Computed values

Calculations on Zn7P10 [Fdd2] with HSE06 hybrid DFT yield a calculated smallest direct band-gap energy E_g,dir of 2.30 eV and a calculated band gap with SOC of 2.11 eV.
With HSE06 hybrid DFT, we obtain for CdSbS2Cl [Pnma] a calculated smallest direct band-gap energy E_g,dir of 2.48 eV, a calculated band gap with SOC of 2.35 eV and a calculated minimum vertical band gap in the presence of SOC of 2.42 eV.
Calculations on Rb2PtCl2F4 [I4/mmm] with HSE06 hybrid DFT yield a calculated smallest direct band-gap energy E_g,dir of 3.49 eV, a calculated band gap with SOC of 3.35 eV and a calculated minimum vertical band gap in the presence of SOC of 3.35 eV.
Calculations on Zr3TaO3NS4 [P21] with HSE06 hybrid DFT yield a calculated smallest direct band-gap energy E_g,dir of 3.39 eV and a calculated band gap with SOC of 3.00 eV.